LDA gives orthorhombic Na2Li intermetallic (space group Cmcm, no. 63) a cell volume (12 atoms) of 343.8 Å³ and a volume per atom of 28.65 Å³.
r2SCAN-L predicts that tetragonal Co3GeAl2 (space group P4/mmm, no. 123) has a cell volume of 69.78 Å³ and a number of atoms in the cell of 6.
SevenNet-0 (machine-learned potential) predicts that tetragonal Zn5S4Te (space group I-4, no. 82) has a cell volume of 438.2 Å³ and a number of atoms in the cell of 20.
r2SCAN gives Sc3La (space group Fm-3m) a cell volume (16 atoms) of 444.0 Å³.
r2SCAN predicts that LiBaNiGe (space group Cmcm) has a cell volume of 447.5 Å³ and a number of atoms in the cell of 16.
r2SCAN gives hexagonal Nb2Co3Si (niobium cobalt silicide) (space group P63/mmc, no. 194) a cell volume (Z = 2) of 151.2 Å³ and a volume per atom of 12.60 Å³.
HSE06 predicts that TiPt2Al (space group P4/mmm) has a cell volume of 58.56 Å³ and a number of formula units Z of 1.
r2SCAN gives orthorhombic Ni5Al3 intermetallic (space group Cmmm, no. 65) a cell volume of 181.4 Å³ and a number of formula units Z of 2.
r2SCAN gives tetragonal Sc5ZnGa4 intermetallic (space group P4/mmm, no. 123) a cell volume of 185.6 Å³ and a number of formula units Z of 1.
EAM (force field) predicts that cubic MoPdNi4 intermetallic (space group F-43m, no. 216) has a cell volume (Z = 4) of 304.2 Å³.
r2SCAN predicts that rhombohedral Ge3Sn2Se4Te (space group R3m, no. 160) has a cell volume (hexagonal axes, 30 atoms) of 789.9 Å³.
r2SCAN gives SrZrN2 (space group R-3m) a cell volume (hexagonal axes, 12 atoms) of 174.8 Å³ and a volume per atom of 14.57 Å³.
MACE-MPA-0 (machine-learned potential) gives monoclinic LuHOSe (space group P21/m, no. 11) a cell volume of 127.8 Å³ and a number of formula units Z of 2.
MEAM (force field) predicts that L12 Pd3Fe has a cell volume of 56.92 Å³, a number of atoms in the cell of 4 and a volume per atom of 14.23 Å³.
r2SCAN predicts that alpha-Ti (space group P63/mmc) has a cell volume of 34.60 Å³ and a number of atoms in the cell of 2.
AM05 gives rutile GeO2 (space group P42/mnm, no. 136) a cell volume of 56.68 Å³ and a number of atoms in the cell of 6.
PBEsol predicts that ZrIr2Si3 (space group I4/mmm) has a cell volume of 381.2 Å³, a number of formula units Z of 4 and a volume per atom of 15.88 Å³.
r2SCAN+rVV10 gives monoclinic K2BaCd2Te4 (potassium barium cadmium telluride) (space group C2/m, no. 12) a cell volume (Z = 2) of 675.5 Å³.
MACE-MPA-0 (machine-learned potential) predicts that cubic SrAg intermetallic (space group Pm-3m, no. 221) has a cell volume of 61.96 Å³, a number of formula units Z of 1 and a volume per atom of 30.98 Å³.
r2SCAN predicts that TiRu3Sn2 (space group P-3m1) has a cell volume (Z = 1) of 93.96 Å³.
r2SCAN+rVV10 gives trigonal Zn3AlSb3 (zinc aluminum antimonide) (space group P3, no. 143) a cell volume (77 atoms) of 1825 Å³.
rigid-ion Morse (force field) predicts that monoclinic ZrTiO4 (zirconium titanium oxide) (space group C2/m, no. 12) has a cell volume of 308.1 Å³ and a number of atoms in the cell of 24.
PBEsol gives monoclinic Ni3Co2 intermetallic (space group C2/c, no. 15) a cell volume (Z = 4) of 207.9 Å³.
PBE gives ThCr2Si2-type Co2BaAs2 a cell volume of 200.2 Å³ and a number of atoms in the cell of 10.